| Compound | Symmetry | Functional | Result |
|---|---|---|---|
| ordered ZnGe0.5Si0.5P2 | I-4 | optB88-vdW | unit-cell volume (16 atoms) 322.0 Å³; volume per atom 20.12 Å³ |
| Ga2Ag2Ba | I4/mmm | DFT-r2SCAN | unit-cell volume (10 atoms) 234.3 Å³; volume per atom 23.43 Å³ |
| wurtzite BeTe | - | DFT-r2SCAN | unit-cell volume 90.60 Å³; number of formula units Z 2 |
| Sn2TiSe6 | C2/m | PBE+D3(BJ) | unit-cell volume (18 atoms) 430.7 Å³; volume per atom 23.93 Å³ |
| NaCs4I3 | Pm-3m | DFT-PBE | unit-cell volume (8 atoms) 515.0 Å³ |
| Ni6InSb | P-6m2 | SevenNet-l3i5 (machine-learned potential) | unit-cell volume 102.5 Å³; number of atoms in the cell 8 |
| ZnGa2GeO6 | R3 | DFT (LDA) | unit-cell volume (hexagonal axes) 288.9 Å³; number of formula units Z 3 |
| Tl7Tm | Fm-3m | DFT-r2SCAN | unit-cell volume (32 atoms) 892.5 Å³ |
| Te2O3F2 | P-1 | rev-vdW-DF2 | unit-cell volume (Z = 2) 198.9 Å³ |
| Sr2ScTaO6 | Fm-3m | DFT-PBE | unit-cell volume 542.0 Å³; number of atoms in the cell 40 |
| SnPb4Se5 | I4/mmm | GFN1-xTB (tight binding) | unit-cell volume (Z = 2) 504.4 Å³ |
| YNa2CsCl6 | R3 | DFT-r2SCAN | unit-cell volume (hexagonal axes, Z = 3) 888.5 Å³; volume per atom 29.62 Å³ |